1. P-4m2 InGaAs2(100) [zincblende (110)] on Fd-3m Ge(110): r²SCAN+rVV10 ideal work of separation (W_sep) 2.03 J/m^2, d_min (film–substrate) 2.44 angstrom, interface dipole potential -0.0671 eV
2. Cu2Te in P21/c, #14: HSE06+D3(BJ) ΔEf -0.12 eV/atom [experiment: Cu2Te (phase not stated): formation enthalpy -10 kcal/mol (298 K)]
3. GaLiO8Rh4 in F-43m, #216: r2SCAN nearest-neighbour Ga–O distance 1.90 angstrom, nearest-neighbour Li–O distance 2.00 angstrom, nearest-neighbour Rh–O distance 2.01 angstrom
4. Br6Rb2Zr(111) in Fm-3m, #225, 18.4-Å-thick slab: r2SCAN surface energy γ 0.07 J/m^2
5. HIO3 in P212121, #19, temp. 300 K: r²SCAN+rVV10 median heat-carrier speed 2.0 km/s
6. CuGa(Te0.896Se0.104)2 in I-42d, #122, random solid solution: HSE06 bandgap calculated with spin–orbit coupling (SOC) 1.15 eV, calculated bandgap bowing coefficient b 0.96 eV, bowing parameter with spin-orbit coupling 0.88 eV
7. half-Heusler NiSbV: r2SCAN ΔEf -0.22 eV/atom
8. LiZnSb in P63mc: r²SCAN+rVV10 r2SCAN-BTE phonon thermal conductivity at 300 K, maximised over all directions 2.69 W/(m K)